Calculated properties

- In7 Sn3 [#12]: HSEsol conventional cell volume (Z = 2) 514.7 Å³
- C2 Ga1 Hf3 [#166]: r2SCAN conventional cell volume (hexagonal axes, 36 atoms) 540.0 Å³
- Co6 Fe1 Rh1 [#38]: r2SCAN conventional cell volume 183.8 Å³, number of atoms in the cell 16
- K3Tb(PO4)2 [P-3m1]: r2SCAN conventional cell volume 210.7 Å³, number of atoms in the cell 14
- Cu2 Lu1 Si2 [#139]: r2SCAN conventional cell volume 150.3 Å³, number of formula units Z 2
- Nb3 Pd1 [#223]: LAK conventional cell volume 145.2 Å³, number of formula units Z 2, volume per atom 18.15 Å³
- H2 Li1 Pd1 [#166]: r2SCAN conventional cell volume (hexagonal axes, Z = 3) 107.0 Å³, volume per atom 8.920 Å³
- CsHgBrI2 [P21/m]: PBEsol conventional cell volume 445.3 Å³, number of atoms in the cell 10
- Al1 In1 Sb6 Sc2 Y2 [#10]: r2SCAN conventional cell volume 329.2 Å³, number of formula units Z 1
- Ba2 Cl1 P1 [#166]: r2SCAN conventional cell volume (hexagonal axes, 12 atoms) 428.9 Å³
- Nb7 Zr1 [#166]: r2SCAN conventional cell volume (hexagonal axes, 48 atoms) 891.4 Å³
- Cd1 O6 W1 Zn2 [#44]: SevenNet-0 (machine-learned potential) conventional cell volume (20 atoms) 320.2 Å³
- Cu2MnSn3O8 [R-3m]: r2SCAN+U conventional cell volume (hexagonal axes) 533.0 Å³, number of formula units Z 3
- Cl2 N2 Nb4 P1 [#160]: PBE conventional cell volume (hexagonal axes) 446.6 Å³, number of atoms in the cell 27, volume per atom 16.54 Å³
- Br1 Cl1 P2 Sr4 [#10]: r2SCAN+D3(BJ)-ATM conventional cell volume 244.2 Å³, number of formula units Z 1
- alpha-hafnium nitride bromide: r2SCAN+D3(BJ) conventional cell volume 125.4 Å³, number of formula units Z 2
- Nb1 O6 Sr2 Zr1 [#123]: PBE conventional cell volume 139.8 Å³, number of formula units Z 1, volume per atom 13.98 Å³
- Ag1 C2 Mg1 O6 [#2]: r2SCAN conventional cell volume 103.6 Å³, number of formula units Z 1
- Al3 Ir2 [#164]: r2SCAN conventional cell volume 77.45 Å³, number of formula units Z 1, volume per atom 15.49 Å³
- Ge1 O3 Sn1 [#221]: MACE-MPA-0 (machine-learned potential) conventional cell volume 66.25 Å³, number of formula units Z 1
- Ni4 Ti3 [#148]: EAM (force field) conventional cell volume (hexagonal axes) 576.6 Å³, number of formula units Z 6
- O40 Pb7 Pd1 Ti16 [#38]: r2SCANh conventional cell volume 1774 Å³, number of formula units Z 2
- N1 Pd4 [#221]: PBE conventional cell volume 70.07 Å³, number of atoms in the cell 5
- Sc2InGaN4 [R3m]: SCAN+rVV10 conventional cell volume (hexagonal axes) 267.3 Å³, number of atoms in the cell 24, volume per atom 11.14 Å³
- Ca1 Ir2 Zr2 [#127]: r2SCAN conventional cell volume (10 atoms) 202.5 Å³, volume per atom 20.25 Å³
- Al1 Cu3 [#59]: EAM (force field) (remark: doubtful: it relaxed to a cell whose proportions differ from the given one's by over 8%) conventional cell volume 105.6 Å³, number of formula units Z 2, volume per atom 13.20 Å³
- N2 O1 Ti2 [#36]: PET-OMAD-S (machine-learned potential) conventional cell volume (20 atoms) 324.7 Å³, volume per atom 16.23 Å³
- chalcopyrite copper gallium diselenide [#122]: r2SCAN conventional cell volume 349.3 Å³, number of atoms in the cell 16
- Be1 La3 P1 S4 [#215]: PET-OMAD-S (machine-learned potential) conventional cell volume (9 atoms) 223.7 Å³
- As1 Sb1 Se1 [#129]: r2SCAN conventional cell volume (Z = 2) 138.4 Å³, volume per atom 23.07 Å³
- C2 Ge3 Sn3 [#8]: HSE06 conventional cell volume 323.1 Å³, number of formula units Z 2
- Cd1 Sb2 [#98]: r2SCAN conventional cell volume (12 atoms) 385.5 Å³